Within PBEsol, trigonal Ti$_2$TaMo$_3$ (space group No. 156) is found to have a conventional cell volume (6 atoms) of 94.57 Å³.